Calculated properties

film of Ru5Si3(010) on YTaO4(001) by r2SCAN+rVV10 (remark: this method failed a lab check: work of separation) → work of separation 1.21 J/m²